DFT results

Calculations on CuIn8 (I4/mmm, no. 139) with r2SCAN yield a plasma frequency of 8.29 eV, a root-mean-square Fermi velocity of 12.9 ×10⁵ m/s, a resistivity–mean free path product (ρλ) of 9.65 ×10⁻¹⁶ Ω m², a smallest principal plasma frequency of 8.17 eV, a maximum plasma energy ħω_p of 8.53 eV and a ρλ product along the best axis of 9.10 ×10⁻¹⁶ Ω m². Calculations on ordered CuSe0.25S0.75 (Pmn2_1, no. 31) with r2SCAN yield a plasma frequency of 4.20 eV, a root-mean-square Fermi velocity of 3.99 ×10⁵ m/s, a resistivity–mean free path product (ρλ) of 11.9 ×10⁻¹⁶ Ω m², a smallest principal plasma frequency of 4.00 eV, a maximum plasma energy ħω_p of 4.48 eV and a ρλ product along the best axis of 10.5 ×10⁻¹⁶ Ω m².